orthorhombic Co$_4$FePr (space group Cmmm)
functional: r²SCAN
unit cell volume: 177.5 Å³
number of formula units Z: 2

tetragonal Al$_4$AgSi (space group P4/mmm)
functional: r2SCAN+rVV10
cell volume (Z = 1): 108.3 Å³